First-principles data

formula	space group	functional	result
C10Br8	P2_1/c	LDA	conventional cell volume 719.7 Å³; number of formula units Z 2; volume per atom 19.99 Å³
Pd4TeSe7	R3	PET-OMAD-S (machine-learned potential)	conventional cell volume (hexagonal axes) 718.0 Å³; number of formula units Z 3; volume per atom 19.94 Å³
Mn2Pd3Cu	Pmmm	r2SCAN	cell volume 85.50 Å³; number of atoms in the cell 6
TaIrGe	F-43m	r2SCAN	cell volume (12 atoms) 214.2 Å³
Ba2PbBr3I3	P3	HSE06	unit cell volume (Z = 2) 652.5 Å³; volume per atom 36.25 Å³
Ti9GeAs8	P-6m2	r²SCAN+rVV10	cell volume V (36 atoms) 630.7 Å³; volume per atom 17.52 Å³
Al6Mn2YLa	Fm-3m	LDA	cell volume V (Z = 4) 733.3 Å³
CdPd5	C2/m	r2SCAN	volume of the unit cell 186.5 Å³; number of formula units Z 2
Ga6Ta5	Cmmm	PBEsol	unit cell volume (Z = 2) 353.8 Å³
Cs2LiLaB2O6	Pbcm	r2SCAN	conventional cell volume 765.6 Å³; number of atoms in the cell 48; volume per atom 15.95 Å³
Mn3Sn	P63/mmc	CHGNet 0.3.0 (machine-learned potential)	cell volume V (Z = 2) 119.0 Å³
MnPbO2	R-3m	PBE+U	unit cell volume (hexagonal axes, 12 atoms) 174.6 Å³
tetragonal iron hemiboride	-	r²SCAN0	cell volume V (Z = 4) 116.0 Å³
Ni2Pt5Co2Mn	P2/m	r2SCAN	unit cell volume (10 atoms) 135.4 Å³
In5AgO8	F-43m	r2SCAN	unit cell volume (Z = 4) 777.3 Å³
Ga2AlLuO6	Cm	PBEsol	unit cell volume (20 atoms) 235.7 Å³; volume per atom 11.78 Å³
SnSr6GeO2	Imm2	PBEsol	cell volume V (20 atoms) 517.9 Å³
rock-salt zinc monoselenide	-	PBEsol	cell volume V (8 atoms) 146.3 Å³
Zn3Cd2Se2Te3	Cm	Stillinger-Weber (force field)	cell volume V 560.8 Å³; number of formula units Z 2; volume per atom 28.04 Å³
PbSrH4	P-6m2	LDA	cell volume V 72.13 Å³; number of formula units Z 1
cubic perovskite yttrium monoaluminate	Pm-3m	WC	volume of the unit cell 49.94 Å³; number of formula units Z 1
Ge4SSe2Te	Pmm2	MACE-MPA-0 (machine-learned potential)	volume of the conventional unit cell 193.6 Å³; number of formula units Z 1; volume per atom 24.20 Å³
Cd2MgSr	Cmcm	PBE	unit cell volume (Z = 4) 450.6 Å³
TiCuAl	P4/nmm	PBEsol	volume of the conventional unit cell (Z = 2) 85.38 Å³